Simulation summary

Compound & Symmetry & Case & Functional & Remark & Result \\
\hline
Cd3SiO5 & P4/nmm & O vacancy, site 2c at 0.25 0.25 0.89 & DD-RSH-CAM & further charges may be stable & transition level (+2/0) above E$_{v}$ 2.95 eV; transition level (+2/0) below E$_{c}$ 0.78 eV \\
hydrogenated amorphous silicon, with 10% H & - & V$_\text{H}$, average over sites & HSE06 & this method failed its lab check in oxides; a learned potential made the glass & donor level (+1/0) above E$_{v}$ 0.53 eV; donor level (+1/0) below E$_{c}$ 0.94 eV; acceptor level (0/-1) above E$_{v}$ 0.73 eV; acceptor level (0/-1) below E$_{c}$ 0.74 eV \\
lanthanum lutetium oxide & No. 62 & Zr$_\text{La}$ & r2SCAN with HSE06 band edges & - & donor level (+1/0) above E$_{v}$ 4.79 eV; donor level (+1/0) below E$_{c}$ 1.58 eV; triple acceptor level (-2/-3) above E$_{v}$ 5.59 eV; triple acceptor level (-2/-3) below E$_{c}$ 0.77 eV \\
MoMgBa$_{2}$O$_{6}$ & No. 225 & Ba$_\text{Mg}$ & HSE06 & - & transition level (+2/0) above E$_{v}$ 1.46 eV; transition level (+2/0) below E$_{c}$ 2.00 eV \\
ZnWO4 & P2/c & interstitial H & HSE06 & further charges may be stable & donor level (+1/0) above E$_{v}$ 4.06 eV; donor level (+1/0) below E$_{c}$ 0.32 eV \\
ordered ZnTe$_{0.2}$Se$_{0.8}$ & No. 119 & V$_\text{Se}$, 4f position, fractional coordinates 0, 0.5, 0.65 & HSE06 & further charges may be stable & transition level (+2/0) above E$_{v}$ 1.15 eV; transition level (+2/0) below E$_{c}$ 0.92 eV \\
Al$_{4}$SiO$_{8}$ & No. 12 & Al$_\text{Si}$ & DD-RSH-CAM & further charges may be stable & acceptor level (0/-1) above E$_{v}$ 2.41 eV; acceptor level (0/-1) below E$_{c}$ 6.48 eV \\
a-Hf$_{0.1667}$Si$_{0.1667}$O$_{0.6667}$ & - & Bi$_\text{Hf}$, average over sites & HSE06 & this method failed its lab check; a learned potential made the glass & transition level (+1/-1) above E$_{v}$ 1.39 eV; transition level (+1/-1) below E$_{c}$ 4.55 eV \\